With r2SCAN+U+rVV10, we obtain for Tl2VBr2Cl4 (space group Immm, No. 71) a heat of formation of -1.2 eV atom⁻¹.
With HSE06, we obtain for SrCaZnAsP (space group Cmc21, No. 36) a computed Eg^dir of 1.66 eV and a computed electronic band gap Eg with SOC included of 1.42 eV.
Calculations on the 151Eu Mössbauer spectrum of EuGaTeO6 (space group P312) with r2SCAN yield a Eu Mössbauer isomer shift with respect to EuF3 of 1.3 mm/s.
With r2SCAN+rVV10, we obtain for defect chalcopyrite CdIn2Te4 (space group I-4) a B0 of 29 GPa.
Calculations on a (110) slab of L21 ScPd2Al (t_film = 11.1 Å) with mBEEF yield a DOS within ~0.2 eV of EF of 0.555 states/eV per atom.
Calculations on jacobsite (MnFe2O4) with r2SCAN+U yield an opposite-spin valence band edge below the VBM of 0.78 eV and an energy of the other spin channel's band edge above the conduction band minimum of 2.33 eV.
With r2SCAN, we obtain for Ta3RuPt2 (space group Pmma, No. 51) an optical dielectric constant (real part, 633 nm) of -3.1 and an ε″(633 nm) of 28.
Calculations on interstitial Au in amorphous Si3N4 (mean over sites) with HSE06 (remark: this method missed its lab check in oxides; a learned potential made the glass) yield a 0 → -1 charge transition level above the valence band top, atoms fixed in the relaxed structure of charge state 0 of 2.88 eV, an EC − Et, vertical transition 0 → -1 of 1.28 eV, a -1 → 0 charge transition level above the valence band top, atoms fixed in the relaxed structure of charge state -1 of 1.12 eV and an EC − Et, vertical transition -1 → 0 of 3.09 eV.
With r2SCAN+rVV10, we obtain for a (110) slab of Y3GaN (space group Pm-3m, No. 221) a workfunction of 2.8 eV.
With r2SCAN, we obtain for GaMoO4F (space group P4/nmm, No. 129) (at p = 8 GPa) a frequency of the lowest Γ-point optical mode (negative values denote imaginary frequencies) of -138.3 cm^-1.
Calculations on KMgH9C2O10 (space group P-1) with r2SCAN (remark: has imaginary modes; without LO-TO splitting) yield an ω_max(Γ) of 3544 cm^-1.
Calculations on LaY8 (space group Fmm2, No. 42) with r2SCAN yield a Curie transition temperature of 592 K, a T_ord (mean field) of 783 K, a paramagnetic Curie–Weiss temperature of 783 K and a total magnon bandwidth W_mag of 1230 meV.
With r2SCAN, we obtain for CaTi2Al20 (space group Fd-3m) an interband contribution to ε2 at 0.5 eV of 117, an interband contribution to ε2 at 0.75 eV of 121, an interband contribution to ε2 at 1 eV of 107, an interband contribution to ε2 at 1.25 eV of 73, an interband contribution to ε2 at 1.5 eV of 47 and an interband contribution to ε2 at 2 eV of 32.
With r2SCAN, we obtain for Zr3BN5 (space group P3, No. 143) a magnetic moment per atom of 0.0 Bohr magnetons per atom.
With r2SCAN, we obtain for Zr2NiPd3Al2 (space group P3m1, No. 156) an elastic stiffness constant C11 of 235 GPa, an elastic stiffness constant C12 of 132 GPa, an elastic stiffness constant C13 of 111 GPa, an elastic stiffness constant C33 of 245 GPa, an elastic stiffness constant C44 of 47.1 GPa and an elastic stiffness constant C14 of 5.2 GPa.
Calculations on Cu2MgAlTe4 (space group I-42m, No. 121) with r2SCAN+rVV10 yield a Cu 3d electron count per atom (filled states) of 9.8, a barycentre of the filled part of the Cu 3d band referenced to the Fermi energy of -2.10 eV, an Al 3p electron count per atom (filled states) of 1.8, a Te 5s electron count per atom (filled states) of 1.8, a barycentre of the filled part of the Te 5s band referenced to the Fermi energy of -11.10 eV and a Te 5p electron count per atom (filled states) of 4.7.